We ran r²SCAN+rVV10 on Ra2CaCl6 [Fm-3m] and found that its total magnetic moment is 0.00 μB/formula unit.
When PbCrSi [C2] is calculated with LDA (remark: another spin order may be lower), the total magnetic moment is 1.81 μB/formula unit.
When tetragonal MnPt5 [No. 123] is calculated with HSE (remark: not the ground state), the total magnetic moment is 3.16 μB/formula unit.
When tetragonal FLaO [No. 131] is calculated with r²SCAN, the total magnetic moment is 0.00 μB/formula unit.
When AuAlS2 [R-3m] is calculated with r²SCAN, the total magnetic moment is 0.00 μB/formula unit.
When rhombohedral (NO)F·3HF [No. 146] is calculated with r²SCAN+rVV10, the total magnetic moment is 0.00 μB/formula unit.
When monoclinic NpSi [No. 11] is calculated with MS-B86bl, the total magnetic moment is 0.00 μB/formula unit.
When orthorhombic Ge2La2Sc [No. 71] is calculated with r²SCAN, the total magnetic moment is 0.00 μB/formula unit.
We ran LDA on tetragonal CuNpOP [No. 129] (remark: other calculations of this phase find no net moment) and found that its total magnetic moment is 3.03 μB/formula unit.
We ran r²SCAN on tetragonal Fe4Pd5 [No. 139] and found that its total magnetic moment is 14.41 μB/formula unit.
We ran r²SCAN on tetragonal Al4HfNi2Zn [No. 139] and found that its total magnetic moment is 0.00 μB/formula unit.
When trigonal Ce3SbSe2 [No. 164] is calculated with r²SCAN+rVV10, the total magnetic moment is 3.51 μB/formula unit.
We ran r²SCAN+rVV10 on Hg8Cd3RuTe12 [P1] and found that its total magnetic moment is 0.00 μB/formula unit.
We ran r²SCAN on Li4Ag3 [Immm] and found that its total magnetic moment is 0.00 μB/formula unit.
When orthorhombic ClO3SeTb [No. 62] is calculated with r²SCAN (remark: other calculations of this phase find no net moment), the total magnetic moment is 6.0 μB/formula unit.
When tetragonal Mo2Ta5W5 [No. 123] is calculated with r²SCAN, the total magnetic moment is 0.00 μB/formula unit.